Computed values

At the PBEsol+DMFT level, tetragonal Co<sub>2</sub>B (space group I4/mcm, no. 140) shows a γ<sub>el</sub> of 32.85 mJ/(mol K²). In the lab, it shows a Sommerfeld coefficient of 13.401 mJ/(mol K²).
At the PBEsol+DMFT level, the (100) surface plane of tetragonal MgNiP (space group P4/nmm, no. 129) (film thickness 11.3 Å) shows a γ<sub>el</sub> of 5.547 mJ/(mol K²).
At the PBEsol+DMFT level, rhombohedral Ni<sub>3</sub>Tl<sub>2</sub>SeS (space group R3m, no. 160) shows a γ<sub>el</sub> of 13.405 mJ/(mol K²).
According to PBEsol+DMFT, ZrNb2TaS8 (space group P3m1) has a γ<sub>el</sub> of 23.83 mJ/(mol K²).
At the PBEsol+DMFT level, the (001) surface plane of orthorhombic YCo<sub>2</sub>In (space group Pmma, no. 51) (film thickness 21.2 Å) shows a γ<sub>el</sub> of 34.684 mJ/(mol K²).
At the PBEsol+DMFT level, monoclinic Ba<sub>4</sub>Co<sub>3</sub>NiGa<sub>8</sub> (space group Cm, no. 8) shows a γ<sub>el</sub> of 36.64 mJ/(mol K²).
According to PBEsol+DMFT, monoclinic Ta<sub>5</sub>Ru (space group C2/m, no. 12) has a γ<sub>el</sub> of 10.026 mJ/(mol K²).
According to PBEsol+DMFT, orthorhombic ordered Co<sub>2</sub>Ga<sub>0.5</sub>Al<sub>0.5</sub>Sn (space group Pmmm, no. 47) has a γ<sub>el</sub> of 25.640 mJ/(mol K²).